Computed values

At the r2SCAN level, CsSc6NiIr5Al2Te2 [P-4m2] shows a net magnetic moment of 0.00 μB/formula unit.